Task: estimate the r2SCAN result for BaZnSnAs2 (P-3m1).
Answer: net magnetic moment 0.00 μB per formula unit

Task: estimate the r2SCAN+rVV10 result for orthorhombic CuIS$_{9}$Zn$_{9}$ (Pmc2$_{1}$).
Answer: magnetic moment per formula unit 0.00 μB

Task: estimate the r2SCAN result for Y2IrTaO7 (Imma).
Answer: net magnetic moment 0.00 μB per formula unit

Q: What does SCAN+rVV10 give for L12 Ni$_{3}$V (remark: other calculations of this phase find no net moment)?
A: The net magnetic moment is 1.08 μB/formula unit.

Q: What does r2SCAN give for trigonal AsNOTh$_{2}$ (P3m1)?
A: The total magnetic moment is 0.00 μB per formula unit.

Task: estimate the optB86b-vdW result for orthorhombic GeSe (Pmmn).
Answer: net moment per formula unit 0.00 μB

Task: estimate the r2SCAN result for La6In2B (Fm-3m).
Answer: net magnetic moment 1.55 μB per formula unit

Task: estimate the r2SCAN result for trigonal Hg$_{3}$Ni$_{7}$Ti (P$\bar{3}$) (remark: the magnetic order is undecided).
Answer: magnetic moment 2.60 μB per formula unit

Task: estimate the r2SCAN+rVV10 result for rhombohedral BrFRb$_{2}$ (R$\bar{3}$m).
Answer: magnetic moment per formula unit 0.00 μB

Task: estimate the r2SCAN result for orthorhombic HfO$_{6}$Th$_{2}$ (Pbcn).
Answer: net moment 0.00 μB/formula unit

Task: estimate the r2SCAN result for hexagonal GeTcTi (P$\bar{6}$2m).
Answer: total spin moment per formula unit 0.00 μB

Q: What does r2SCAN give for Al3BC (P3m1)?
A: The net magnetic moment per formula unit is 0.00 μB.

Q: What does optB88-vdW give for orthorhombic Co$_{3}$Fe$_{3}$Pt$_{2}$ (Pmmm) (remark: another spin order may be lower)?
A: The net magnetic moment is 14.10 μB/formula unit.

Task: estimate the r2SCAN+U result for tetragonal FeO$_{3}$Ti (P4$_{2}$/nmc).
Answer: total spin moment 0.00 μB per formula unit

Task: estimate the r2SCAN result for monoclinic Al$_{2}$O$_{5}$Sr$_{2}$ (P2$_{1}$/c).
Answer: net moment 0.00 μB/formula unit

Q: What does r2SCAN+rVV10 give for Y7N6F2 (R-3m)?
A: The magnetic moment is 0.00 μB per formula unit.